* C10H4O4Pb [P-1], (101) surface, ending in O over O and C: r2SCAN+rVV10 tensile surface stress averaged over directions 0.0 N/m
* Al$_{4}$ZnBa$_{3}$ [Pmmn, No. 59], (100) face, Al-terminated, with Ba$_{3}$ZnAl$_{2}$ beneath: DFT-r2SCAN tensile surface stress averaged over directions 0.4 N/m
* CuHfSiAs [P4/nmm, No. 129], (101) face, As-terminated, with CuSi beneath: DFT-r2SCAN tensile surface stress averaged over directions 1.7 N/m
* ordered Hg$_{0.5}$Zn$_{0.5}$Te [Pmc2$_{1}$, No. 26], (110) face, HgZnTe$_{2}$-terminated, with HgZnTe$_{2}$ beneath: r2SCAN+rVV10 tensile surface stress averaged over directions 0.2 N/m
* V$_{2}$TaB$_{6}$ [P6/mmm, No. 191], (11$\bar{2}$1) face, terminated by 3 B, with TaV$_{2}$ beneath: DFT-r2SCAN tensile surface stress averaged over directions 5.1 N/m
* InPt$_{2}$La [P6$_{3}$/mmc, No. 194], (0001) face, terminated by half a layer of In, with Pt beneath: DFT-r2SCAN tensile surface stress averaged over directions 0.4 N/m
* CuNi [P6$_{3}$/mmc, No. 194], (10$\bar{1}$0) face, Ni-terminated, with 2 Cu beneath: DFT-r2SCAN tensile surface stress averaged over directions 1.6 N/m
* Ag2Mo2O7 [P-1], (010) surface, ending in 2 O over O: DFT-r2SCAN tensile surface stress averaged over directions 1.9 N/m
* NiCr2Se4 [C2/m], (40-1) surface, ending in half a plane of Ni over Se: DFT-r2SCAN tensile surface stress averaged over directions 0.5 N/m
* Ca2Ge3O8 [C2/m], (100) surface, ending in Ca over 4 O: DFT-r2SCAN tensile surface stress averaged over directions -0.8 N/m